DFT results

| Crystal | Symmetry | System | Method | Remark | Result |
|---|---|---|---|---|---|
| Sb2Se2Te | R3m | +1.2% uniaxial strain along [1-100] | SevenNet-l3i5+D3(BJ) (machine-learned potential) | - | lowest zone-center optical phonon frequency (negative if imaginary) 41.03 1/cm |
| AgAs2O6 | No. 12 | - | r2SCAN meta-GGA | - | electron density-of-states effective mass 2.3 m0; effective density of states in the conduction band at 300 K 9e+19 cm⁻³; splitting between the lowest CB and the next like-spin CB 2.61 eV; hole effective mass 1.3 m0; density-of-states mass m_d* for holes 3.4 m0; valence-band effective DOS at 300 K 1.6e+20 cm⁻³ |
| EuHf(PO4)2 | C2/m | - | HSE06 hybrid DFT | - | computed minimum vertical gap between the valence and conduction bands 3.02 eV; computed band gap with SOC 2.74 eV |
| PdZnF6 | No. 148 | chlorine dopant on a fluorine site (Cl_F), in the growth that favours it most | r²SCAN with HSE06 band edges | - | defect formation energy at the valence band maximum (q = +1) 0.44 eV; defect formation energy at the valence band maximum (q = 0) 1.69 eV |
| NaYSnS4 | P2/c | - | HSEsol | - | total magnetic moment per atom 0.00 μB per atom |
| InGaTeO6 | P-31c | electrons | r²SCAN + SOC | - | Seebeck coefficient at 600 K and a carrier concentration of 1e+18 cm⁻³ -407 uV/K; Seebeck coefficient at 600 K and a carrier concentration of 1e+19 cm⁻³ -217 uV/K; Seebeck coefficient at 600 K and a carrier concentration of 1e+20 cm⁻³ -72 uV/K |
| Sr16V12O39 | P1 | - | r²SCAN+U | - | average volume per atom 12.5 Å³ per atom |
| Ba3Sr3As4P2 | P-62m | - | r²SCAN + SOC | The undoped crystal's own electrons and holes change the coefficient by 10 μV/K or more up to 10¹⁸ per cm³ at 600 K and up to 10¹⁹ at 900 K, and the second set's often at heavier doping and lower temperature too. Those values, of which some even have their sign reversed, hang on the gap, and on giving electrons and holes the same relaxation time. r2SCAN usually makes a gap too narrow. HSE06 gives these bands a gap of 0.87 eV | thermopower S (undoped, T = 300 K) -433 uV/K; thermopower S (undoped, T = 600 K) -290 uV/K; thermopower S (undoped, T = 900 K) -271 uV/K |
| PtSeTe on GaS | - | - | r²SCAN+rVV10 | - | binding energy between the layers 12.9 meV/Å^2; vertical distance between the layers 3.70 angstrom; dipole-induced potential step at the interface 0.0387 eV |
| GaCsS2-mC16 | No. 15 | - | r²SCAN+rVV10 | - | m* of holes at 11° from the normal to (001) 1.7 m0; hole effective mass m_h* at 11° from [100] 2.2 m0; effective hole mass parallel to b 24 m0 |
| CuNi9Sc2 | No. 123 | - | r2SCAN meta-GGA | - | width of the hyperbolic frequency range 0.00 eV; average interband ε₂ between 800 and 2500 nm 44 |
| SrCuS2O8 | No. 2 | - | r2SCAN meta-GGA | - | one-dimensional rms displacement of Sr atoms at 0 K 0.047 angstrom; one-dimensional rms displacement of Cu atoms at 0 K 0.044 angstrom; one-dimensional rms displacement of S atoms at 0 K 0.042 angstrom; one-dimensional rms displacement of O atoms at 0 K 0.062 angstrom |
| Au4AgMg | No. 12 | (110) slab, outermost layer a half layer of Ag, subsurface Au | r2SCAN meta-GGA | - | vacuum work function 4.53 eV |
| Heusler MnCo2Si | Fm-3m | - | PBEsol+DMFT | - | largest long-lived d-shell local moment in the paramagnetic state 3.273 μ_B; largest instantaneous d-electron local moment 3.478 μ_B |
| Ni4Zr3Sb2As2 | No. 121 | - | r2SCAN meta-GGA | - | formation energy relative to the convex hull 70 meV/atom; cohesive energy 4.97 eV per atom; crystal density 7.25 g/cc; formation enthalpy with spin-orbit coupling -0.740 eV per atom |
| La2TcN3 | Immm | - | r2SCAN meta-GGA | - | total magnetic moment per atom 0.00 μB per atom |
| AgYTe2 | No. 113 | conduction electrons | HSE06 + SOC | - | peak thermoelectric power factor per relaxation time at 300 K 12 ×10¹⁰ W/(m K² s); peak thermoelectric power factor per relaxation time at 600 K 41 ×10¹⁰ W/(m K² s); peak thermoelectric power factor per relaxation time at 900 K 73 ×10¹⁰ W/(m K² s) |
| PdCoAs | No. 129 | - | r2SCAN meta-GGA | - | crystal density 9.709 g/cc; average nearest-neighbour interatomic distance 2.353 angstrom; lattice parameter along the a axis 3.681 angstrom; lattice parameter c 6.065 angstrom; ⟨d⟩ from the Pd site to its 9 NNs 2.773 angstrom |
| Tl3CsSe2 | No. 12 | - | r²SCAN + SOC | - | hole-band spin splitting 0.00 meV; coefficient α of the SOC-induced valence-band spin splitting 0.00 eV Å; spin splitting of the conduction band 0.00 meV; k-linear conduction-band spin-splitting coefficient 0.00 eV Å |
| PaKO2Se | No. 99 | - | r²SCAN shifted to the HSE06 gap | - | optical absorption edge at 1 μm⁻¹ (direct transitions only) 3.62 eV; computed energy difference ΔE (absorption onset minus band gap) 0.63 eV; optical absorption edge at 10 μm⁻¹ (direct transitions only) 3.71 eV; 589 nm absorption coefficient due to k-conserving transitions 0.00 per μm; η_max of an ideal 0.5 μm thick solar cell (direct transitions only) 0.9 % |
| Ho2Te5O13 | No. 2 | - | r²SCAN+rVV10 | - | m_e* at 13° from [01−1] 0.86 m0; m_e* at 19° from [110] 1.4 m0; m_e* at 22° from [1−1−1] 2.0 m0 |
| non-crystalline Sn0.54Zn0.46O1.54 | - | - | r2SCAN meta-GGA | a learned potential made the glass | DC dielectric constant 14.854 |
| PtNiY6 | No. 26 | - | r2SCAN meta-GGA | - | average Bader volume per Y atom 24.1 Å^3; average Bader volume per Ni atom 34.4 Å^3; average Bader volume per Pt atom 40.1 Å^3 |
| MnCa2O3 | No. 71 | - | BLYP | - | computed energy gap 1.84 eV |